Formula	Symmetry	Theory	Result
spinel cadmium aluminate	-	HSE	unit-cell volume 585.8 Å³; number of formula units Z 8
titanium monosulfide (TiS)	P-6m2	revTPSS	unit cell volume (Z = 1) 29.34 Å³; volume per atom 14.67 Å³
InGa2Al2As2P3	Cm	GGA-PBE	unit cell volume 458.5 Å³; number of formula units Z 2; volume per atom 22.92 Å³
CaPbZr2O6	P4/mmm	MACE-MPA-0 (machine-learned potential)	unit cell volume (10 atoms) 146.4 Å³
Hg4ZnSe5	R3m	PBEsol+U	volume of the unit cell (hexagonal axes) 826.5 Å³; number of formula units Z 3
Tl3BiPo	P21/m	r2SCAN+rVV10	volume of the conventional unit cell 345.0 Å³; number of formula units Z 2
W2AuPd3	Pmm2	PET-MAD-S 1.6 (machine-learned potential)	volume of the conventional unit cell 91.85 Å³; number of atoms in the cell 6
LaBiSc2O6	P3m1	PET-OMAD-S (machine-learned potential)	unit-cell volume (10 atoms) 134.3 Å³
Sc7BiO4S8	I4mm	SevenNet-l3i5 (machine-learned potential)	volume of the conventional unit cell (40 atoms) 717.1 Å³
BaZnSi	P4/nmm	GGA-PBE	conventional cell volume 155.8 Å³; number of atoms in the cell 6
calcium iodide (CaI2)	P42/m	r²SCAN	cell volume V (18 atoms) 1063 Å³
MnFe6Pt2Co	P4mm	GGA-PBEsol	unit cell volume 118.5 Å³; number of atoms in the cell 10; volume per atom 11.85 Å³
Si2Se3S	C2	r²SCAN	cell volume V 305.0 Å³; number of formula units Z 2; volume per atom 25.42 Å³
Nb2MoAu2	I4/mmm	r²SCAN	unit-cell volume (Z = 2) 171.4 Å³
sodium peroxide (Na2O2)	P-62m	revPBE	unit cell volume 162.1 Å³; number of formula units Z 3
Hg2Zn3SSe4	R3m	GGA-PBEsol	cell volume (hexagonal axes, 30 atoms) 727.0 Å³
Ba4IrAg	C2/c	r²SCAN	unit-cell volume 1031 Å³; number of atoms in the cell 24
Al5Te6	C2/m	HSE	unit cell volume (Z = 2) 564.6 Å³; volume per atom 25.66 Å³
Ti2V3P5	Cmcm	r2SCAN+rVV10	cell volume 587.2 Å³; number of atoms in the cell 40
ZrSn3Se8	R-3m	LDA	cell volume (hexagonal axes, 36 atoms) 911.8 Å³; volume per atom 25.33 Å³
HfTa3N4	C2/m	PET-MAD-S 1.6 (machine-learned potential)	cell volume (Z = 2) 176.5 Å³; volume per atom 11.03 Å³
Nb6WZn	I4/mmm	HSEsol	unit cell volume 269.5 Å³; number of atoms in the cell 16; volume per atom 16.85 Å³
K2Ru3O8	C2/m	r²SCAN	unit cell volume (26 atoms) 384.8 Å³
LaTeCl	P4/nmm	WC	conventional cell volume (6 atoms) 165.2 Å³
C14H9MnO7	P-1	r2SCAN+rVV10	volume of the conventional unit cell (62 atoms) 685.7 Å³
Hf3TiIn4	Pmna	r²SCAN	unit cell volume (16 atoms) 340.5 Å³
Nb4Mo11	I4/m	r²SCAN	cell volume 486.3 Å³; number of atoms in the cell 30; volume per atom 16.21 Å³
defect chalcopyrite cadmium indium telluride	-	PET-OMat-S+D3(BJ) (machine-learned potential)	unit cell volume 486.9 Å³; number of atoms in the cell 14; volume per atom 34.78 Å³
Cd5S4Se	R3m	GGA-PBEsol	unit cell volume (hexagonal axes, 30 atoms) 763.8 Å³
Y4BiTe2S	Imma	SevenNet-0 (machine-learned potential)	cell volume V (Z = 4) 899.0 Å³
Ba3CaH7	Cmcm	r²SCAN	volume of the conventional unit cell (44 atoms) 901.6 Å³
pinchite (Hg5O4Cl2)	-	r2SCAN+rVV10	volume of the conventional unit cell 827.2 Å³; number of formula units Z 4